Calculated properties

HSE06+SOC predicts that mobile electrons in β-CuGaO2 has a Seebeck coefficient at 600 K (doping 1e+18 per cm³) of -491 μV/K, a Seebeck coefficient at 600 K (doping 1e+19 per cm³) of -296 μV/K and a Seebeck coefficient at 600 K (doping 1e+20 per cm³) of -121 μV/K.

r²SCAN+SOC gives mobile electrons in P-Cu2MoS4 (remark: The undoped crystal's own electrons and holes change the coefficient by 10 μV/K or more up to 10¹⁸ per cm³ at 900 K, and the second set's often at heavier doping and lower temperature too. Those values hang on the gap, and on giving electrons and holes the same relaxation time. r2SCAN usually makes a gap too narrow. HSE06 gives these bands a gap of 1.82 eV) a Seebeck coefficient at 600 K (doping 1e+18 per cm³) of -709 μV/K, a Seebeck coefficient at 600 K (doping 1e+19 per cm³) of -511 μV/K, a Seebeck coefficient at 600 K (doping 1e+20 per cm³) of -316 μV/K and a Seebeck coefficient at 600 K (doping 1e+21 per cm³) of -145 μV/K.

HSE06+SOC gives hole transport in CuGaSSe (I212121) a Seebeck coefficient at 600 K (doping 1e+18 per cm³) of 645 μV/K, a Seebeck coefficient at 600 K (doping 1e+19 per cm³) of 448 μV/K, a Seebeck coefficient at 600 K (doping 1e+20 per cm³) of 263 μV/K and a Seebeck coefficient at 600 K (doping 1e+21 per cm³) of 120 μV/K.

HSE06+SOC gives mobile electrons in CaLu2O4 (Pnma) a Seebeck coefficient at 600 K (doping 1e+18 per cm³) of -558 μV/K, a Seebeck coefficient at 600 K (doping 1e+19 per cm³) of -361 μV/K, a Seebeck coefficient at 600 K (doping 1e+20 per cm³) of -175 μV/K and a Seebeck coefficient at 600 K (doping 1e+21 per cm³) of -47 μV/K.

r²SCAN+SOC gives mobile electrons in chalcopyrite AlCuSe2 a Seebeck coefficient at 600 K (doping 1e+18 per cm³) of -348 μV/K, a Seebeck coefficient at 600 K (doping 1e+19 per cm³) of -165 μV/K and a Seebeck coefficient at 600 K (doping 1e+20 per cm³) of -55 μV/K.

r²SCAN+SOC predicts that holes in KZnB3O6 (P-1) has a Seebeck coefficient at 600 K (doping 1e+18 per cm³) of 792 μV/K, a Seebeck coefficient at 600 K (doping 1e+19 per cm³) of 594 μV/K, a Seebeck coefficient at 600 K (doping 1e+20 per cm³) of 395 μV/K and a Seebeck coefficient at 600 K (doping 1e+21 per cm³) of 198 μV/K.

HSE06+SOC gives hole transport in Ba2Bi2Ca2Se (I4/mmm) a Seebeck coefficient at 600 K (doping 1e+18 per cm³) of 432 μV/K, a Seebeck coefficient at 600 K (doping 1e+19 per cm³) of 311 μV/K, a Seebeck coefficient at 600 K (doping 1e+20 per cm³) of 132 μV/K and a Seebeck coefficient at 600 K (doping 1e+21 per cm³) of 25 μV/K.

r²SCAN+SOC predicts that mobile electrons in AlNaO7P2 (P21/c) has a Seebeck coefficient at 600 K (doping 1e+18 per cm³) of -495 μV/K, a Seebeck coefficient at 600 K (doping 1e+19 per cm³) of -299 μV/K and a Seebeck coefficient at 600 K (doping 1e+20 per cm³) of -124 μV/K.

r²SCAN+U+SOC predicts that mobile electrons in NiO6SrTe (P312) has a Seebeck coefficient at 600 K (doping 1e+18 per cm³) of -778 μV/K, a Seebeck coefficient at 600 K (doping 1e+19 per cm³) of -580 μV/K, a Seebeck coefficient at 600 K (doping 1e+20 per cm³) of -382 μV/K and a Seebeck coefficient at 600 K (doping 1e+21 per cm³) of -191 μV/K.

r²SCAN+SOC gives holes in CuNbF6 (Fm-3m) (remark: The undoped crystal's own electrons and holes change the coefficient by 10 μV/K or more up to 10¹⁹ per cm³ at 600 K and up to 10²⁰ at 900 K, and the second set's often at heavier doping and lower temperature too. Those values hang on the gap, and on giving electrons and holes the same relaxation time. r2SCAN usually makes a gap too narrow. HSE06 gives these bands a gap of 1.89 eV) a Seebeck coefficient at 600 K (doping 1e+18 per cm³) of 412 μV/K, a Seebeck coefficient at 600 K (doping 1e+19 per cm³) of 494 μV/K, a Seebeck coefficient at 600 K (doping 1e+20 per cm³) of 473 μV/K and a Seebeck coefficient at 600 K (doping 1e+21 per cm³) of 278 μV/K.

HSE06+SOC predicts that electrons in N2H9InP2O8 (Fdd2) has a Seebeck coefficient at 600 K (doping 1e+18 per cm³) of -483 μV/K, a Seebeck coefficient at 600 K (doping 1e+19 per cm³) of -288 μV/K and a Seebeck coefficient at 600 K (doping 1e+20 per cm³) of -117 μV/K.